Calculated properties

| crystal | space group | case | method | result |
|---|---|---|---|---|
| C1 Ge3(100) slab | #44 | 9.3 Å slab | DFT-PBEsol | surface energy γ -0.03 J/m² |
| Ge3 Sc5 | #193 | - | DFT (r2SCAN) | ε<sub>1</sub> at 633 nm 5.1; imaginary part of the dielectric function at 633 nm 20 |
| In2PbCl6 | R3 | on the lattice of In2PbBr6 | DFT-PBEsol | lowest Γ-point phonon frequency excluding acoustic modes (imaginary reported as negative) 35.18 cm⁻¹; average high-frequency dielectric constant 3.560; static refractive index n(0) averaged over directions 1.887; n<sub>e</sub> − n<sub>o</sub> 0.006 |
| As2 Ba1 Ca2 | #164 | holes | HSE06 + spin-orbit coupling | (S²σ/τ)_max at T = 300 K 12 ×10¹⁰ W/(m K² s); (S²σ/τ)_max at T = 600 K 24 ×10¹⁰ W/(m K² s); (S²σ/τ)_max at T = 900 K 28 ×10¹⁰ W/(m K² s) |